[PET-MAD-S 1.6 (machine-learned potential)] SnGe2Pb2 (Imm2) (remark: without LO-TO splitting): highest optical phonon frequency at Γ = 228 1/cm
[DFT (r2SCAN)] PtPdTi2 (Cmmm): Ti-site Vzz = 1.54 ×10²¹ V/m², Ti-site field-gradient asymmetry parameter = 0.57, unsigned quadrupole coupling constant (QCC) of Ti = 9.19 MHz, highest-frequency Ti NQR line = 1.90 MHz, Pd-site Vzz = -1.16 ×10²¹ V/m²
[DFT (r2SCAN)] RuCa6O8 (Fm-3m): elastic constant C11 = 224 GPa, elastic constant C12 = 58.3 GPa, elastic constant C44 = 63.9 GPa
[DFT (r2SCAN)] SnSr7N6 (Pbcn): energy above the convex hull = 28 meV per atom, atomisation energy per atom = 3.87 eV/atom, density = 4.92 g/cc, heat of formation with spin-orbit effects included = -0.685 eV/atom
[DFT (r2SCAN)] GaNi2Ba (R-3m): wavelength at the reflectance minimum = 570 nm, R at the reflectance dip = 47 %
[r2SCAN+U] Fe2GaO2(BO3) (Pbam): n(Fe 3d) per atom summed over filled states = 6.2, Fe 3d-band center vs. VBM (occupied states) = -3.76 eV, n(Ga 4s) per atom summed over filled states = 0.5, Ga 4s-band center vs. VBM (occupied states) = -8.02 eV, n(Ga 4p) per atom summed over filled states = 0.8, Ga 4p-band center vs. VBM (occupied states) = -6.20 eV
[r2SCAN+rVV10] AlGaBa2Te5 (Cmc21): E(VB) − E(VB−1) = 0.02 eV
[DFT (r2SCAN)] BaVBF10 (Pnma): mean Bader charge on barium atoms = 1.82 e, mean Bader charge on vanadium atoms = 2.65 e, mean Bader charge on boron atoms = 2.53 e, mean Bader charge on fluorine atoms = -0.70 e